At the r2SCAN meta-GGA level, AlAuSc₂ (#38) shows a ħω_p of 3.54 eV, a root-mean-square Fermi velocity of 4.05 ×10⁵ m/s, a resistivity–mean free path product (ρλ) of 16.8 ×10⁻¹⁶ Ω m², a minimum plasma frequency of 2.59 eV, a ħω_p (max) of 4.68 eV and a ρ_0λ along the best axis of 10.8 ×10⁻¹⁶ Ω m². According to r2SCAN meta-GGA, Al₆Mg₂Pt (#164) has a ħω_p of 5.31 eV, a root-mean-square Fermi velocity of 7.50 ×10⁵ m/s, a resistivity–mean free path product (ρλ) of 14.0 ×10⁻¹⁶ Ω m², a minimum plasma frequency of 4.42 eV, a ħω_p (max) of 5.71 eV and a ρ_0λ along the best axis of 12.4 ×10⁻¹⁶ Ω m². According to r2SCAN meta-GGA, CaMnGa4 (Pmma) has a ħω_p of 2.84 eV, a root-mean-square Fermi velocity of 3.71 ×10⁵ m/s, a resistivity–mean free path product (ρλ) of 24.7 ×10⁻¹⁶ Ω m², a minimum plasma frequency of 2.49 eV, a ħω_p (max) of 3.04 eV and a ρ_0λ along the best axis of 21.6 ×10⁻¹⁶ Ω m². According to r2SCAN meta-GGA, PtV₃Zr₂ (#194) has a ħω_p of 2.49 eV, a root-mean-square Fermi velocity of 2.36 ×10⁵ m/s, a resistivity–mean free path product (ρλ) of 20.1 ×10⁻¹⁶ Ω m², a minimum plasma frequency of 2.24 eV, a ħω_p (max) of 2.93 eV and a ρ_0λ along the best axis of 14.7 ×10⁻¹⁶ Ω m². According to r2SCAN meta-GGA, Sc12Ni6P (Im-3) has a ħω_p of 1.68 eV, a root-mean-square Fermi velocity of 1.55 ×10⁵ m/s and a resistivity–mean free path product (ρλ) of 32.2 ×10⁻¹⁶ Ω m². According to r2SCAN meta-GGA, Ti2Cu3 (I4/mmm) has a ħω_p of 2.53 eV, a root-mean-square Fermi velocity of 2.54 ×10⁵ m/s, a resistivity–mean free path product (ρλ) of 22.6 ×10⁻¹⁶ Ω m², a minimum plasma frequency of 1.65 eV, a ħω_p (max) of 2.87 eV and a ρ_0λ along the best axis of 18.3 ×10⁻¹⁶ Ω m². At the r2SCAN meta-GGA level, Au₃La₂Pt (#25) shows a ħω_p of 4.43 eV, a root-mean-square Fermi velocity of 5.54 ×10⁵ m/s, a resistivity–mean free path product (ρλ) of 14.8 ×10⁻¹⁶ Ω m², a minimum plasma frequency of 3.79 eV, a ħω_p (max) of 4.89 eV and a ρ_0λ along the best axis of 12.6 ×10⁻¹⁶ Ω m². According to r2SCAN meta-GGA, InNiPt₂ (#139) has a ħω_p of 5.69 eV, a root-mean-square Fermi velocity of 6.00 ×10⁵ m/s, a resistivity–mean free path product (ρλ) of 11.0 ×10⁻¹⁶ Ω m², a minimum plasma frequency of 5.26 eV, a ħω_p (max) of 6.46 eV and a ρ_0λ along the best axis of 9.70 ×10⁻¹⁶ Ω m². According to r2SCAN meta-GGA, CaSr₃ (#221) has a ħω_p of 3.18 eV, a root-mean-square Fermi velocity of 5.20 ×10⁵ m/s, a resistivity–mean free path product (ρλ) of 26.9 ×10⁻¹⁶ Ω m² and a transport spin polarization P_t of 5 %. According to r2SCAN meta-GGA, MoRh₄Zr₅ (#123) has a ħω_p of 4.40 eV, a root-mean-square Fermi velocity of 4.37 ×10⁵ m/s, a resistivity–mean free path product (ρλ) of 11.9 ×10⁻¹⁶ Ω m², a minimum plasma frequency of 2.94 eV, a ħω_p (max) of 4.97 eV and a ρ_0λ along the best axis of 9.23 ×10⁻¹⁶ Ω m². At the r2SCAN meta-GGA level, GaSn₂Zr₆ (#189) shows a ħω_p of 2.78 eV, a root-mean-square Fermi velocity of 3.02 ×10⁵ m/s, a resistivity–mean free path product (ρλ) of 20.5 ×10⁻¹⁶ Ω m², a minimum plasma frequency of 1.86 eV, a ħω_p (max) of 4.04 eV and a ρ_0λ along the best axis of 10.3 ×10⁻¹⁶ Ω m². At the r2SCAN meta-GGA level, CrIrTi₂ (#123) shows a ħω_p of 3.95 eV, a root-mean-square Fermi velocity of 4.30 ×10⁵ m/s, a resistivity–mean free path product (ρλ) of 14.6 ×10⁻¹⁶ Ω m², a minimum plasma frequency of 3.39 eV, a ħω_p (max) of 4.21 eV and a ρ_0λ along the best axis of 13.1 ×10⁻¹⁶ Ω m².